Simulation summary

Ac1 Na2 Se4 Tb1 (P2/m, monoclinic)
functional: r²SCAN+rVV10
average electron effective mass: 0.55 m_e

BaBiS2F (P4/nmm)
functional: r²SCAN+rVV10
average electron effective mass: 0.22 m_e

B1 Cr3 O6 (Pnma, orthorhombic)
functional: r²SCAN+U
average electron effective mass: 23.00 m_e

Ca1 O6 Sc2 Zr1 (R3, rhombohedral)
functional: r2SCAN meta-GGA
average electron effective mass: 3.02 m_e

Cd4 Mg1 Se2 Te3 (R3m, rhombohedral)
functional: PBEsol+D3
average electron effective mass: 0.07 m_e

C<sub>14</sub>H<sub>14</sub>N<sub>4</sub>O<sub>4</sub> (P-1, triclinic)
functional: GLLB-SC
remark: doubtful
average electron effective mass: 3.97 m_e

Cs2ZnGeTe4 (I-42m)
functional: r²SCAN+rVV10
average electron effective mass: 0.44 m_e

NH<sub>4</sub>CH<sub>2</sub>O<sub>2</sub>N (Ibam, orthorhombic)
functional: r²SCAN+rVV10
average electron effective mass: 0.66 m_e